Computed values

PBEsol run on orthorhombic ordered Si0.5Ge0.5 in I212121, orthorhombic finished: volume of the unit cell (16 atoms) = 343.1 Å³, volume per atom = 21.44 Å³
EAM (force field) run on TaW3Ag in Cm finished: volume of the unit cell (10 atoms) = 169.5 Å³
PBEsol run on 6H-silicon carbide in P63mc, hexagonal finished: volume of the unit cell (12 atoms) = 124.0 Å³
PBEsol run on rhombohedral Nb7Fe6 in R-3m, rhombohedral finished: volume of the unit cell (hexagonal axes, 39 atoms) = 550.5 Å³, volume per atom = 14.12 Å³
MACE-MPA-0 (machine-learned potential) run on monoclinic ordered Hf0.5Ti0.5Se2 in P21/m, monoclinic finished: volume of the unit cell = 267.0 Å³, number of atoms in the cell = 12
r2SCAN run on triclinic Tl4Nb2S11 in P-1, triclinic finished: volume of the unit cell (Z = 2) = 907.5 Å³, volume per atom = 26.69 Å³
PBEsol run on tetragonal BaMgNi5P2 in P4/mmm, tetragonal finished: volume of the unit cell = 136.2 Å³, number of atoms in the cell = 9
HSE06+D3 run on monoclinic SbS2 in C2/m, monoclinic finished: volume of the unit cell = 312.5 Å³, number of formula units Z = 4
r2SCAN run on hexagonal LaMg3P3 in P63/mmc, hexagonal finished: volume of the unit cell (14 atoms) = 330.1 Å³
PBEsol run on trigonal ordered Ge0.25Si0.75O2 in P3, trigonal finished: volume of the unit cell = 194.7 Å³, number of atoms in the cell = 12, volume per atom = 16.22 Å³
r2SCAN run on tetragonal La4In in I4/m, tetragonal finished: volume of the unit cell (10 atoms) = 332.5 Å³, volume per atom = 33.25 Å³
LDA run on rhombohedral ordered HgSe0.8Te0.2 in R3m, rhombohedral finished: volume of the unit cell (hexagonal axes, 30 atoms) = 878.0 Å³, volume per atom = 29.27 Å³
MACE-MPA-0 (machine-learned potential) run on orthorhombic sodium lanthanum titanate (NaLaTi2O6) in Pmm2, orthorhombic finished: volume of the unit cell = 119.9 Å³, number of atoms in the cell = 10
LDA run on tetragonal SnPb2S3 in I4/mmm, tetragonal finished: volume of the unit cell = 288.0 Å³, number of formula units Z = 2
PBEsol run on tetragonal MgZnS2 in I-42d, tetragonal finished: volume of the unit cell = 333.5 Å³, number of formula units Z = 4
PBE run on antifluorite magnesium germanide in Fm-3m, cubic finished: volume of the unit cell (Z = 4) = 263.8 Å³
LDA run on CdGaAsS in R3m finished: volume of the unit cell (hexagonal axes, Z = 3) = 275.6 Å³, volume per atom = 22.96 Å³
r2SCAN run on cubic TaZn2 in Fd-3m, cubic finished: volume of the unit cell (Z = 8) = 350.4 Å³
PBEsol run on rhombohedral B5NAs4 in R3m, rhombohedral finished: volume of the unit cell (hexagonal axes) = 365.0 Å³, number of atoms in the cell = 30
r2SCAN run on orthorhombic La3LuS4F4 in Imm2, orthorhombic finished: volume of the unit cell (24 atoms) = 449.7 Å³
SevenNet-0+D3(BJ) (machine-learned potential) run on trigonal WMo2Se4Te2 in P3m1, trigonal finished: volume of the unit cell (9 atoms) = 196.4 Å³
SevenNet-l3i5 (machine-learned potential) run on orthorhombic La3TaS7 in Cmcm, orthorhombic finished: volume of the unit cell = 1100 Å³, number of formula units Z = 4
optB88-vdW run on orthorhombic HgPNI2 in Amm2, orthorhombic finished: volume of the unit cell (Z = 2) = 330.8 Å³
r2SCAN run on monoclinic Ta8Ni8GeSi7 in Pm, monoclinic finished: volume of the unit cell = 320.2 Å³, number of atoms in the cell = 24